Ca2In2SeS4 (P-3m1, no. 164) by HSE06+D3 → total magnetic moment 0.00 μB per formula unit
Ra3Au (R-3c, no. 167) by r2SCAN → magnetic moment 0.00 μB/formula unit